Calculations on Pt2Pd3Sc4 (space group C2/m, monoclinic) with r2SCAN meta-GGA yield an E_hull of 72 meV atom⁻¹, an E_coh of 5.45 eV per atom, a N(E_F) of 0.51 per eV per atom, an unenhanced Sommerfeld coefficient γ of 10.89 mJ/(mol K²), a density ρ of 9.47 g/cc and a heat of formation with spin-orbit effects included of -1.016 eV per atom.
With PBEsol+DMFT, we obtain for Mo3NbSe7Te (space group P3m1, trigonal) (-1% (0001) biaxial strain) a γ_el of 8.14 mJ/(mol K²).
Calculations on Co5WTa6 (space group Immm, orthorhombic) with PBEsol+DMFT (remark: not the ground state) yield a γ_el of 77.76 mJ/(mol K²).
With r2SCAN meta-GGA, we obtain for IrNi2Mn (space group P4/mmm, tetragonal) an E_hull of 65 meV atom⁻¹, an E_coh of 5.09 eV per atom, a N(E_F) of 0.92 per eV per atom, an unenhanced Sommerfeld coefficient γ of 8.64 mJ/(mol K²), a density ρ of 12.47 g/cc and a heat of formation with spin-orbit effects included of -0.175 eV per atom.